crystal  symmetry  theory  E<sub>f</sub> [eV per atom]
In1 Pt1 Rh1 Sc1  No. 216  HSE06 hybrid DFT  -1.06